| Compound | Symmetry | Functional | Unit cell volume (9 atoms) [Å³] |
|---|---|---|---|
| Ti2V3Tc4 | P-3m1 | DFT (r2SCAN) | 126.7 |